First-principles data

compound & space group & case & theory & remark & result \\
\hline
Ti$_3$B$_4$ & #71 & dilute Al dopant & DFT (r2SCAN) & it replaces Ti & heat of solution at saturation 2.18 eV; change of volume -1.5 Å³ per solute atom \\
α-Pt$_2$Si & - & dilute Ir dopant & DFT (r2SCAN) & it replaces Pt & heat of solution at saturation -0.07 eV; change of volume -1.4 Å³ per solute atom \\
Sc3In & Pm-3m & dilute As solute & DFT (r2SCAN) & it replaces In & heat of solution at saturation 1.18 eV; change of volume -9.7 Å³ per solute atom \\
VGe$_2$ & #180 & dilute Mn dopant & DFT (r2SCAN) & it replaces Ge & heat of solution at saturation 0.41 eV; change of volume 1.4 Å³ per solute atom; solute moment 3.6 μB \\
L12-ordered NiPt$_3$ & - & dilute Sn dopant & DFT (r2SCAN) & it replaces Ni & heat of solution at saturation 0.50 eV; change of volume 8.4 Å³ per solute atom \\
RuB$_2$ & #59 & dilute O substitutional on B & DFT (r2SCAN) & - & heat of solution at saturation 5.47 eV; change of volume 3.6 Å³ per solute atom \\
Ti$_3$Te$_4$ & #12 & dilute Pt dopant & r²SCAN+rVV10 & it replaces Te & heat of solution at saturation 1.65 eV; change of volume -11.2 Å³ per solute atom \\
TiBi$_2$ & #70 & dilute La dopant & DFT (r2SCAN) & it replaces Ti & heat of solution at saturation 2.08 eV; change of volume 30.6 Å³ per solute atom \\
Pt$_2$Te$_3$ & #166 & dilute Al dopant & r²SCAN+rVV10 & it replaces Te & heat of solution at saturation 1.61 eV; change of volume 0.0 Å³ per solute atom \\
Mn$_2$CoSn & #44 & dilute Si dopant & DFT (r2SCAN) & it replaces Sn & heat of solution at saturation 0.38 eV; change of volume -10.5 Å³ per solute atom \\